We ran r2SCAN+D3(BJ)-ATM on BiSnAg in I4mm and found that its unit cell volume is 149.6 Å³ and its number of atoms in the cell is 6.
When BaSrAuAs in F-43m is calculated with r2SCAN meta-GGA, the cell volume V (Z = 4) is 476.1 Å³.
We ran r2SCAN meta-GGA on RhCoO2 in R-3m and found that its cell volume (hexagonal axes, 12 atoms) is 118.9 Å³ and its volume per atom is 9.910 Å³.
When ErBaB2O6 in R-3 is calculated with DFT (PBEsol), the volume of the conventional unit cell (hexagonal axes) is 408.7 Å³, the number of atoms in the cell is 30 and the volume per atom is 13.62 Å³.
We ran r2SCAN meta-GGA on Ga3ZnPu2 in P6/mmm and found that its cell volume is 243.7 Å³ and its number of atoms in the cell is 12.
When GeZnO2 in P4mm is calculated with DFT-LDA, the volume of the unit cell (Z = 3) is 168.1 Å³.
When In4TeSeS2 in P3m1 is calculated with PBE+D3(BJ), the cell volume V (8 atoms) is 233.2 Å³.
When La5C in R-3m is calculated with SG4, the unit cell volume (hexagonal axes) is 548.6 Å³ and the number of atoms in the cell is 18.